First-principles data

[PBEsol, with HSE06's band energies] Al5As3Se3 [Cm], carriers: holes: hole weighted mobility μw = 43 cm2/V·s, hole transport relaxation time τh = 5 fs, absolute value of the Seebeck coefficient S at p = 10¹⁸ cm⁻³ (p-type, same model) = 550 μV K⁻¹, hole density-of-states effective mass (HSE06 bands) = 2.78 mₑ